{"formula": "Ba2SrPbSe4", "sg": "P2/m, monoclinic", "case": "+0.75% isotropic strain within the (001) plane", "xc": "B3PW91", "calculated E_g^dir [eV]": 3.352}